Computed values

- 1L-WSi2N4/1L-ZrNCl: HSE06 with r2SCAN's spin-orbit shift computed E_g(ZrNCl) 2.88 eV, computed E_g(WSi2N4) 2.73 eV